Simulation summary

According to r2SCAN+rVV10, monoclinic CdZnSe2 [Cm] has an average on-site IFC (Cd) of 95 N/m, an average on-site IFC (Zn) of 96 N/m and an average on-site IFC (Se) of 130 N/m.
At the r2SCAN level, ScMg2Pd2 [C2/m] shows a DOS at the Fermi level of 0.35 per eV per atom.
According to HSE06, KSrGeNbO6 [P4/nmm] has a calculated lowest direct bandgap of 4.54 eV.
At the r2SCAN with HSE06 band edges level, a-ZrO2 with a FeTi overlayer (remark: a learned potential made the glass; doubtful) shows a p-type Schottky barrier of 4.14 eV.
At the PBEsol+DMFT level, orthorhombic Al3Ni2 [Immm] shows a largest lasting magnetic moment of any d shell in the paramagnetic regime of 0.044 Bohr magnetons, a highest instantaneous on-site magnetic moment of the d electrons of 0.946 Bohr magnetons and an effective mass enhancement of 1.149.
According to BEEF-vdW, an In dopant on a Cu site in tetragonal spinel GeCu2O4 (1 out of 8) (remark: doubtful: the moment doesn't fit the electron count, so bands are partly filled on this k-mesh) has a total spin magnetic moment of the cell of 0.647 Bohr magnetons and a maximum spin magnetic moment on a single atom of 0.586 Bohr magnetons.
At the r2SCAN+U level, the (100) surface of NaUO3 [Pnma] (ending in 2 O over NaO) shows a local magnetic moment of the topmost U atoms of 0.81 Bohr magnetons.
According to PBEsol+SOC, monoclinic MnVCo6Si4 [C2/m] has a net spin moment of 0.76 Bohr magnetons per atom.
At the r2SCAN level, tetragonal Co2Pd2AsP [P4mm] shows a bare conduction-electron plasma energy E_p of 2.53 eV, a lowest of the three principal unscreened plasma energies of 2.44 eV, a ħω of the lowest plasmon of 18.55 eV, a solar absorptance of an opaque sample of 48 %, a luminous transmittance of a 10 nm thick film of 27 % and a spectral width of the hyperbolic regime of 0.00 eV.
At the r2SCAN+rVV10 level, orthorhombic Rb4Al2S5 [Pna2_1] shows an energy above hull (E_hull) of 0.0 meV per atom, a cohesive energy of 3.89 eV/atom and a density of 2.94 g cm⁻³.
At the r2SCAN level, Eu2MgIrO6 [P21/c] shows a bare plasma frequency ω_pl of 0.79 eV, a r.m.s. Fermi speed of 0.57 ×10⁵ m/s, a resistivity–mean free path product (ρλ) of 51.2 ×10⁻¹⁶ Ω m², a minimum plasma energy ħω_p of 0.72 eV, a highest plasma frequency ω_p in any direction of 0.88 eV and a ρ × λ (best axis) of 40.0 ×10⁻¹⁶ Ω m².
At the HSE06 level, tetragonal Ca2Mg2As2O [I4/mmm] shows an optical dielectric constant of 7.35, a refractive index of 2.71, a linear birefringence of 0.046, an electronic zero-frequency reflectivity R(0) of 0.213 and an electronic polarizability volume of 21.5 Å³ per formula unit.
Measurements on Cd2Ta2O7 (Fd-3m) find a band gap of 3.35 eV. At the HSE06 level, pyrochlore Cd2Ta2O7 shows a calculated bandgap energy of 3.64 eV.
At the PET-OMat-S+D3(BJ) (machine-learned potential) level, BeHg3S4 [I-42m] shows a wavenumber of the lowest-lying optical phonon at the Brillouin zone centre (negative if imaginary) of 31.94 1/cm, a lattice thermal conductivity (κ_xx + κ_yy + κ_zz)/3 at 300 K of 0.970 W/(m K), a κ_L perpendicular to c at 300 K of 1.043 W/(m K), a lattice thermal conductivity in the c direction at 300 K of 0.825 W/(m K) and an orientation-averaged phonon thermal conductivity at 300 K for isotopically pure material of 0.971 W/(m K).
According to r2SCAN+SOC, p-type carriers in orthorhombic SbAsS3 [Pnma] has a thermopower at 600 K for a doping level of 1e+18 cm⁻³ of 704 μV/K, a thermopower at 600 K for a doping level of 1e+19 cm⁻³ of 506 μV/K, a thermopower at 600 K for a doping level of 1e+20 cm⁻³ of 310 μV/K and a thermopower at 600 K for a doping level of 1e+21 cm⁻³ of 127 μV/K.
At the r2SCAN level, orthorhombic La3IrIn [Cmmm] shows a DOS at the Fermi level of 0.61 per eV per atom.
According to r2SCAN, trigonal Ba3Mg2Ag2Au4 [P-3m1] has a C11 of 72.2 GPa, a C12 of 44.3 GPa, a C13 of 29.8 GPa, a C33 of 50.0 GPa, a C44 of 17.8 GPa and a C14 of -0.4 GPa.
According to r2SCAN+rVV10, C6H7BrO4 [P-1] has an electron effective mass at 5° from the b axis of 3.4 m0, an electron effective mass at 5° from the normal to the bc plane of 6.0 m0 and a m_e* at 2° from the ab-plane normal of 46 m0.
According to PET-OMat-S (machine-learned potential), WTaAl10 [P312] has an E_form of -0.16 eV/atom.
At the r2SCAN level, rhombohedral MgPd6In8 [R-3] shows a reflectance at a wavelength of 450 nm of 54 %, a reflectance at a wavelength of 550 nm of 57 %, a reflectance at a wavelength of 633 nm of 55 % and a reflectance at a wavelength of 650 nm of 55 %.
According to r2SCAN+rVV10 with HSE06 band edges, a Cd self-interstitial in tetragonal KCdSb [P4/nmm] (remark: further charges may be stable) has an ε(+1/0) − E_v of 0.22 eV and a donor ionization energy (+1/0) of 0.15 eV.
According to r2SCAN, from the Fermi surface, hexagonal Ni2Te [P6_3/mmc] has a mean plasma energy ħω_p of 5.66 eV.
At the r2SCAN level, trigonal YCu2ScO4 [P-3m1] shows an electron–LO-phonon coupling constant α_e of 1.89, a stabilisation energy of the electron polaron of 112 meV, a polaron effective mass m*_p (electron) of 1.5 m0, a hole Fröhlich coupling constant of 4.17 and a polaron binding energy E_p (holes) of 258 meV.
According to r2SCAN, the (0 1 0) face of triclinic Ge5Si11 [P1] (terminated by Ge over Si and Si) has a WF of 4.84 eV.
According to r2SCAN, Hf4CO [P21/c] has a real part ε_1 of the complex permittivity for 633 nm light of 0.43 and an optical dielectric constant (imaginary part, 633 nm) of 14.
At the HSE06 level, orthorhombic Hf6Co4Cu5Au [Amm2] (under 16 GPa) shows a density of states N(E) averaged over approximately E_F ± 0.4 eV of 0.398 states/eV per atom.
According to r2SCAN+rVV10, tetragonal CsInSnI4 [I4mm] has a m_e* of 0.21 m0.
According to r2SCAN, monoclinic Zr2MnGe2 [C2/m] has a Mn–Ge nearest-neighbor distance of 2.41 Å and a Zr–Ge nearest-neighbor distance of 2.76 Å.
According to r2SCAN+rVV10, monoclinic C2H4BrN3 [P2_1/c] has a calculated bandgap energy of 4.32 eV.
At the r2SCAN level, orthorhombic ScPtIn2 [Cmcm] shows an imaginary part of the interband dielectric function at 3 eV of 16 and an imaginary part of the interband dielectric function at 5 eV of 8.3.
According to r2SCAN, monoclinic BaSrHfZrO6 [P2_1] has a Hf–O nearest-neighbor distance of 2.06 Å, a Zr–O nearest-neighbor distance of 2.07 Å, a Sr–O nearest-neighbor distance of 2.57 Å and a Ba–O nearest-neighbor distance of 2.72 Å.
At the r2SCAN+rVV10 level, monoclinic KLiCdS2 [C2/m] shows a mean atomic volume of 24.4 Å3/atom.